GeSi₅ [No. 51]
functional: PET-MAD-S 1.6 (machine-learned potential)
unit-cell volume (12 atoms): 246.7 Å³